Computed values

- Cu(100) (Fm-3m) deposited on ThOTe(001) (P4/nmm): r2SCAN+rVV10 shortest distance across 2.62 Å, interface dipole -0.0464 eV
- Br1 Cl1 Fr1 in #12, at 2 GPa: DFT (PBEsol) volume 36 Å³ per atom
- ZrGeO4 in I41/a, +0.75% biaxial strain in the (001) plane: DFT (PBEsol) lowest optical phonon at the zone centre (negative if imaginary) 159.8 cm⁻¹
- NASICON-type Ti4Sn(PO4)6: r2SCAN meta-GGA field gradient Vzz (Sn) -9.60 ×10²¹ V/m², field gradient's asymmetry (Sn) 0.00, field gradient Vzz (P) 1.01 ×10²¹ V/m², field gradient's asymmetry (P) 0.56
- Cu2 Ge1 K2 S4 in #13, n-type carriers: r2SCAN + SOC highest power factor over relaxation time (with a coefficient of at least 100 microvolt per K, 300 K) 2.6 ×10¹⁰ W/(m K² s)
- Au1 La2 Rh3 Sb4 in #115: r2SCAN meta-GGA energy of formation -0.9 eV per atom
- La2 Ni2 Sr1 in #127: r2SCAN meta-GGA resistivity times mean free path along worst axis 22.6 ×10⁻¹⁶ Ω m²
- ordered Ba0.5Sr0.5AgP in #164, n-type carriers: r2SCAN + SOC (remark: The undoped crystal's own electrons and holes change the coefficient by 10 μV/K or more up to 10¹⁹ per cm³ at 600 K and up to 10²⁰ at 900 K, and the second set's often at heavier doping and lower temperature too. Those values, of which some even have their sign reversed, hang on the gap, and on giving electrons and holes the same relaxation time. r2SCAN usually makes a gap too narrow. HSE06 gives these bands a gap of 0.72 eV) Seebeck coefficient at 300 K (doping 1e+18 per cm³) -630 μV/K, Seebeck coefficient at 300 K (doping 1e+19 per cm³) -433 μV/K, Seebeck coefficient at 300 K (doping 1e+20 per cm³) -235 μV/K, Seebeck coefficient at 300 K (doping 1e+21 per cm³) -59 μV/K
- Ca1 Li2 O2 in #164: r2SCAN+rVV10 bulk modulus 101 GPa
- Eu1 K4 P2 S8 in #72, temperature: 300 K: r2SCAN+rVV10 median free path (heat carriers) 7.8 nm, median speed (heat carriers) 2.1 km/s, median lifetime (heat carriers) 3.6 ps
- Ba1 Ga4 O7 in #31: r2SCAN meta-GGA rms displacement along one axis at 298 K (Ba) 0.126 Å, rms displacement along one axis at 298 K (Ga) 0.086 Å, rms displacement along one axis at 298 K (O) 0.110 Å
- Ge1 I1 O6 Rb1 in #149: r2SCAN meta-GGA (remark: signs depend on the cell's orientation) piezoelectric strain coefficient (d14) -1.5 pC/N, piezoelectric strain coefficient (d22) -0.2 pC/N
- beta-FeB in Pnma: r2SCAN meta-GGA states at the Fermi level per eV per atom of its element (Fe 3d) 0.69, states at the Fermi level per eV per atom of its element (B 2p) 0.11
- Cd(0001) (P63/mmc) deposited on HfZrO4(102) (P21) [ferroelectric hafnia (210)]: r2SCAN+rVV10 (remark: this method failed a lab check: work of separation) work of separation 0.716 J/m²
- Cr2 Mn1 N1 Sn1 in #123: r2SCAN meta-GGA unscreened plasma energy of free electrons 2.30 eV, lowest plasmon 14.87 eV, plasmonic quality −ε1/ε2 at 633 nm 0.01, sunlight absorbed by an opaque piece 46 %, daylight through a 10 nm film 30 %, mean interband ε2 from 800 to 2500 nm 38
- Ca1 Cu2 Sn2 in #12: r2SCAN meta-GGA (remark: without LO-TO splitting) top optical phonon 217 cm⁻¹
- La1 Mn1 N4 Sr1 in #11: r2SCAN meta-GGA energy above hull 71 meV/atom, cohesive energy 4.92 eV/atom, density 5.11 g/cm³
- Ba1 Co1 O5 Sm2 in #71: HSE06 hybrid DFT (remark: 4f levels left out) theoretical band gap 3.1 eV
- Ge(110)/Y2In interface: r2SCAN with HSE06 band edges (remark: this method failed its lab check) electron barrier 0.56 eV, hole barrier 0.09 eV
- Au1 Ni1 Pd1 Pt1 in #99: r2SCAN meta-GGA interband ε2 (3 eV) 11, interband ε2 (5 eV) 4.6
- Au1 Cu2 Pd1 in #139: r2SCAN meta-GGA unscreened plasma energy of free electrons 6.99 eV, least unscreened plasma energy over polarisations 6.64 eV, plasmonic quality −ε1/ε2 at 633 nm 0.63, sunlight absorbed by an opaque piece 32 %, daylight through a 10 nm film 29 %, width of hyperbolic range 0.00 eV
- calcium pyroniobate (Ca2Nb2O7) in #12: r2SCAN meta-GGA electronic permittivity 3.37, lowest optical vibration at Γ 81 cm⁻¹, highest vibration at Γ, with the longitudinal shift 929 cm⁻¹
- chalcopyrite lithium selenoindate in #122: r2SCAN+rVV10 energy of formation -1.0 eV per atom
- Co2 Ir1 in #140: DFT (PBEsol) density 13.20 g/cm³, mean distance to the nearest neighbour 2.301 Å, lattice constant a 5.622 Å, lattice constant c 4.936 Å, mean distance from the Ir site to its 10 nearest neighbours 2.493 Å
- Cl11 Cs1 Zn5 in #12: r2SCAN+rVV10 nearest neighbours (Zn–Cl) 2.23 Å, nearest neighbours (Cs–Cl) 3.59 Å
- Al2 Cd2 Se1 Te4 in #164: vdW-DF-cx energy of formation -0.4 eV per atom
- SrCr2SnO6 in R3: r2SCAN+U rms displacement at 298 K (Sr, c) 0.089 Å, rms displacement at 298 K (Sr, perpendicular to c) 0.069 Å, rms displacement at 298 K (Cr, c) 0.058 Å, rms displacement at 298 K (Cr, perpendicular to c) 0.054 Å, rms displacement at 298 K (Sn, c) 0.059 Å, rms displacement at 298 K (Sn, perpendicular to c) 0.054 Å
- Ag1 Ba2 Ga4 Ge3 in #21, Zn_Ga (site 1 of 3), site fraction 1/12: r2SCAN meta-GGA lattice constant a 6.594 Å, lattice constant b 6.627 Å, lattice constant c 10.46 Å, mean distance from the doped site to its 4 nearest neighbours 2.655 Å, change in volume per atom -0.560 %
- Cu2WS4/BiClTe heterobilayer: HSE06 with r2SCAN's spin-orbit shift theoretical lower sheet's gap 1.54 eV, theoretical upper sheet's gap 2.48 eV
- La2SiO4Se in Pbcm, Se vacancy: DD-RSH-CAM (remark: further charges may be stable) transition level above valence band (+2/+1) 2.35 eV, transition level below conduction band (+2/+1) 2.06 eV, transition level above valence band (+1/0) 3.00 eV, transition level below conduction band (+1/0) 1.41 eV
- Rb2Zn(H2P2O7)2·2H2O in #2: r2SCAN meta-GGA (remark: without LO-TO splitting) top optical phonon 3460 cm⁻¹
- Li2MnHf2Se6 in C2/m: HSE06 hybrid DFT theoretical band gap 1.8 eV